First-principles data

Q: What does r2SCAN meta-GGA give for Rh$_3$Mg$_2$O$_8$ [C2/m, No. 12]?
A: The orbital-resolved DOS at E$_F$ for Rh 4d (eV⁻¹ per Rh atom) is 0.90 and the orbital-resolved DOS at E$_F$ for O 2p (eV⁻¹ per O atom) is 0.23.